According to PET-MAD-S 1.6 (machine-learned potential), K2AgBr3 (P-3m1) has a unit cell volume (6 atoms) of 187.6 Å³. According to r2SCAN, CuMo6Te8 (P-1) has a unit-cell volume of 370.5 Å³, a number of atoms in the cell of 15 and a volume per atom of 24.70 Å³. According to r2SCAN, Be₃Mn₂Hf (P6/mmm) has a conventional cell volume (6 atoms) of 74.04 Å³. According to r2SCAN, Al₃YN₄ (Pm3̄m) has a unit-cell volume (Z = 1) of 82.65 Å³ and a volume per atom of 10.33 Å³. At the GFN1-xTB (tight binding) level, Ge₄C (I4̄m2) shows a volume of the conventional unit cell of 384.6 Å³ and a number of atoms in the cell of 20. At the PBE level, NiAs-type nickel antimonide shows a cell volume of 71.78 Å³ and a number of atoms in the cell of 4. According to r2SCAN, MoMgCaBaO₆ (R3) has a unit cell volume (hexagonal axes, Z = 3) of 376.8 Å³. At the HSE06 level, Pt₂NiCo₂ (R3m) shows a conventional cell volume (hexagonal axes, 15 atoms) of 203.4 Å³. At the PBEsol level, β-tungsten diphosphide shows a unit cell volume (Z = 4) of 173.7 Å³. According to PBEsol, rock-salt rubidium iodide (Fm3̄m) has a unit-cell volume of 388.5 Å³ and a number of atoms in the cell of 8. At the HSE06+D3 level, Bi3Sc2IrO9 (P-3) shows a volume of the unit cell of 442.2 Å³, a number of formula units Z of 2 and a volume per atom of 14.74 Å³. According to AM05, WTa₂CN₂ (Pm) has a conventional cell volume of 66.63 Å³ and a number of formula units Z of 1.